Li7Sb3S11 (space group P1) by r2SCAN meta-GGA => conventional cell volume (21 atoms) 485.3 Å³, volume per atom 23.11 Å³